Simulation summary

When Cs₃TmSb₂ (Ibam) is calculated with r²SCAN, the cell volume V is 1207 Å³ and the number of formula units Z is 4.